Cu2SnSeS2 (Cmc21, #36) by HSE06+D3 -> net moment per formula unit 0.00 μB
lithium aluminum hexahydride (R-3, #148) by HSE06 hybrid DFT -> total moment μ_tot 0.00 μB per formula unit
V6GeSi (Pm-3) by r2SCAN meta-GGA (remark: the magnetic order is undecided) -> total spin moment per formula unit 1.4 μB
In3AlN4 (Pmn21, #31) by r2SCAN meta-GGA -> total spin moment 0.00 μB per formula unit
ZnCrSF5 (P1, #1) by r2SCAN+U -> total spin moment per formula unit 0.00 μB
gadolinium zirconate (Amm2, #38) by r2SCAN meta-GGA -> total magnetic moment 0.00 μB/formula unit
ZnTiN2 (Pmc21) by r2SCAN meta-GGA -> magnetic moment per formula unit 0.00 μB
columbite-type magnesium niobate by HSEsol -> total spin moment 0.00 μB per formula unit